NaPdZn (space group No. 129)
functional: r²SCAN
magnetic moment: 0.00 μB/formula unit

Sc2Zr3N4 (space group No. 166)
functional: r²SCAN
net magnetic moment per f.u.: 0.00 μB

W2NiIr9 (space group P4/mmm)
functional: r²SCAN
net moment per formula unit: 0.00 μB

Mo4Si (space group I4/mmm)
functional: r²SCAN
net magnetic moment per f.u.: 0.00 μB

LaPdIn (space group No. 189)
functional: r²SCAN
magnetic moment per formula unit: 0.00 μB

La4B6O15 (space group I-43d)
functional: HSE06
net moment per formula unit: 0.00 μB

Hf2Ti3Co2Pd13 (space group No. 123)
functional: r²SCAN
remark: the magnetic order is undecided
total spin moment: 0.00 μB per formula unit

FeCoB (space group Fmmm)
functional: PBEsol
magnetic moment: 2.73 μB/formula unit

TlCuFe2O4 (space group No. 148)
functional: r2SCAN+rVV10
net moment: 0.00 μB/formula unit

UCoAs2 (space group No. 129)
functional: r²SCAN
magnetic moment: 2.51 μB/formula unit

KNaFeSi4O10 (space group No. 2)
functional: r2SCAN+U
magnetic moment per formula unit: 4.00 μB

TiNbNi2 (space group No. 14)
functional: r²SCAN
total magnetic moment per formula unit: 0.00 μB